We ran r²SCAN+rVV10 on IrNi3Ta2 (R-3m, rhombohedral) and found that its unit-cell volume (hexagonal axes) is 239.5 Å³ and its number of atoms in the cell is 18.